DFT results

crystal  symmetry  system  theory  result
Ca2N2Se  C2/c  -  PET-MAD-S 1.6 (machine-learned potential)  shear modulus (Hill average) 28.70 GPa; Young's modulus (Hill average) 72.17 GPa; highest zone-centre vibration of the computed cell 1623 cm⁻¹; Poisson's ratio (Hill average) 0.257; longitudinal speed of sound in a polycrystal 5.149 km/s; transverse speed of sound in a polycrystal 2.944 km/s
BaTaO3  Pm-3m  -  SevenNet-l3i5 (machine-learned potential)  shear modulus (Hill average) 77.75 GPa; Young's modulus (Hill average) 204.3 GPa; elastic constant C11 338.5 GPa; elastic constant C12 105.2 GPa; elastic constant C44 58.93 GPa; Poisson's ratio (Hill average) 0.314
Y4LaSb5  I4/m  -  MACE-MPA-0 (machine-learned potential)  shear modulus (Hill average) 33.76 GPa; Young's modulus (Hill average) 84.42 GPa; elastic constant C11 122.3 GPa; elastic constant C12 30.07 GPa; elastic constant C13 16.92 GPa; elastic constant C33 134.4 GPa
Ca2CrO3Cl  P4/nmm  -  PET-OMat-S+D3(BJ) (machine-learned potential)  shear modulus (Hill average) 48.95 GPa; Young's modulus (Hill average) 123.3 GPa; elastic constant C11 202.5 GPa; elastic constant C12 66.22 GPa; elastic constant C13 44.47 GPa; elastic constant C33 103.6 GPa
PdCoNi4  Pmmm  -  MACE-MPA-0 (machine-learned potential)  shear modulus (Hill average) 92.43 GPa; Young's modulus (Hill average) 240.5 GPa; Poisson's ratio (Hill average) 0.301; longitudinal speed of sound in a polycrystal 5.873 km/s; transverse speed of sound in a polycrystal 3.135 km/s; elastic Debye temperature 458.3 K
ZrZnGe2  P4/nmm  -  SevenNet-l3i5 (machine-learned potential)  shear modulus (Hill average) 36.05 GPa; Young's modulus (Hill average) 97.48 GPa; elastic constant C11 164.3 GPa; elastic constant C12 111.2 GPa; elastic constant C13 74.78 GPa; elastic constant C33 148.6 GPa
Hg2Ge2P3Bi  C2  -  DFT (r2SCAN)  shear modulus (Hill average) 27.11 GPa; Young's modulus (Hill average) 70.76 GPa; Poisson's ratio (Hill average) 0.305; longitudinal speed of sound in a polycrystal 3.711 km/s; transverse speed of sound in a polycrystal 1.965 km/s; elastic Debye temperature 223.4 K
CdHg3S2TeSe  Amm2  -  DFT (r2SCAN)  shear modulus (Hill average) 12.76 GPa; Young's modulus (Hill average) 35.35 GPa; energy of mixing from CdHg3S2Te2 and CdHg3S2Se2 in the Amm2 structure 12.70 meV/atom; Poisson's ratio (Hill average) 0.385; longitudinal speed of sound in a polycrystal 3.118 km/s; transverse speed of sound in a polycrystal 1.349 km/s
AgPt2Si  C2/m  -  MACE-MPA-0 (machine-learned potential)  shear modulus (Hill average) 25.82 GPa; Young's modulus (Hill average) 71.75 GPa; Poisson's ratio (Hill average) 0.389; longitudinal speed of sound in a polycrystal 3.230 km/s; transverse speed of sound in a polycrystal 1.375 km/s; elastic Debye temperature 183.7 K
CaMgSbH  P-6m2  -  PET-MAD-S 1.6 (machine-learned potential)  shear modulus (Hill average) 18.28 GPa; Young's modulus (Hill average) 48.47 GPa; highest zone-centre vibration of the computed cell 648.4 cm⁻¹; Poisson's ratio (Hill average) 0.326; longitudinal speed of sound in a polycrystal 4.338 km/s; transverse speed of sound in a polycrystal 2.205 km/s
RbZnInCl6  P312  -  DFT-PBEsol  shear modulus (Hill average) 7.94 GPa; Young's modulus (Hill average) 20.97 GPa; elastic constant C11 40.77 GPa; elastic constant C12 19.24 GPa; elastic constant C13 13.02 GPa
Cd2PbSiP4  I-42m  -  PET-OMat-S (machine-learned potential)  shear modulus (Hill average) 28.59 GPa; Young's modulus (Hill average) 73.65 GPa; elastic constant C11 81.94 GPa; elastic constant C12 44.90 GPa; elastic constant C13 45.43 GPa; elastic constant C33 86.46 GPa
C16H22Br6F2As2Sn  P-1  -  rVV10  shear modulus (Hill average) 3.92 GPa; Young's modulus (Hill average) 10.47 GPa; Poisson's ratio (Hill average) 0.336
stannite Cu2HgGeTe4  -  -  DFT-PBEsol  shear modulus (Hill average) 21.26 GPa; Young's modulus (Hill average) 56.37 GPa; elastic constant C11 72.72 GPa; elastic constant C12 45.17 GPa; elastic constant C13 45.15 GPa; elastic constant C33 69.31 GPa
In5Al2As5Sb2  R3m  -  DFT-PBEsol  shear modulus (Hill average) 25.84 GPa; Young's modulus (Hill average) 66.92 GPa; elastic constant C11 93.07 GPa; elastic constant C12 37.99 GPa; elastic constant C13 31.36 GPa; elastic constant C33 102.3 GPa
YCoC2  Amm2  -  PET-OMAD-S (machine-learned potential)  shear modulus (Hill average) 93.38 GPa; Young's modulus (Hill average) 238.0 GPa; Poisson's ratio (Hill average) 0.274; longitudinal speed of sound in a polycrystal 6.998 km/s; transverse speed of sound in a polycrystal 3.904 km/s; elastic Debye temperature 570.9 K
Mg2Cd3ZnSe6  P-4m2  -  PET-MAD-S 1.6 (machine-learned potential)  shear modulus (Hill average) 18.57 GPa; Young's modulus (Hill average) 49.56 GPa; elastic constant C11 79.40 GPa; elastic constant C12 26.88 GPa; elastic constant C13 42.90 GPa; elastic constant C33 65.13 GPa
La2NOCl  P3m1  -  SevenNet-l3i5 (machine-learned potential)  shear modulus (Hill average) 19.48 GPa; Young's modulus (Hill average) 52.23 GPa; elastic constant C11 107.6 GPa; elastic constant C12 63.33 GPa; elastic constant C13 30.94 GPa; elastic constant C33 61.85 GPa
PdPt2NiSiGe  P3m1  1/1 superlattice  MACE-MPA-0 (machine-learned potential)  shear modulus (Hill average) 44.61 GPa; Young's modulus (Hill average) 121.9 GPa; elastic constant C11 237.8 GPa; elastic constant C12 151.8 GPa; elastic constant C13 125.8 GPa; elastic constant C33 153.0 GPa
Lu5Se4O  I4/mmm  -  SevenNet-l3i5 (machine-learned potential)  shear modulus (Hill average) 28.82 GPa; Young's modulus (Hill average) 76.23 GPa; elastic constant C11 104.2 GPa; elastic constant C12 63.40 GPa; elastic constant C13 50.23 GPa; elastic constant C33 108.2 GPa
CsBiTe2  R-3m  -  PET-OMAD-S (machine-learned potential)  shear modulus (Hill average) 11.74 GPa; Young's modulus (Hill average) 30.07 GPa; elastic constant C11 36.73 GPa; elastic constant C12 9.68 GPa; elastic constant C13 18.81 GPa; elastic constant C33 41.00 GPa
Ti2CoAl3  R-3m  -  SevenNet-0 (machine-learned potential)  shear modulus (Hill average) 49.96 GPa; Young's modulus (Hill average) 133.0 GPa; elastic constant C11 196.5 GPa; elastic constant C12 94.66 GPa; elastic constant C13 99.43 GPa; elastic constant C33 202.8 GPa
Ba2ZrO4  I4/mmm  at the lattice parameters of Ba2AlO4  DFT-PBEsol  shear modulus (Hill average) 65.21 GPa; Young's modulus (Hill average) 178.5 GPa; elastic constant C11 463.4 GPa; elastic constant C12 138.7 GPa; elastic constant C13 129.3 GPa
Fe2CoPt  P-6m2  -  EAM (force field)  shear modulus (Hill average) 40.00 GPa; Young's modulus (Hill average) 111.0 GPa; elastic constant C11 227.1 GPa; elastic constant C12 172.7 GPa; elastic constant C13 104.1 GPa; elastic constant C33 273.2 GPa